compound & symmetry & theory & elastic Debye temperature [K] \\
\hline
Zn3Ag5Al4 & Cm & SevenNet-l3i5 (machine-learned potential) & 146.6 \\
AgCuIn₂S₂Te₂ & C2 & DFT (PBEsol) & 200.1 \\
Mg5VO6 & C2/m & DFT (PBEsol) & 855.1 \\
NbRuMo₄ & Cmmm & HISS & 473.2 \\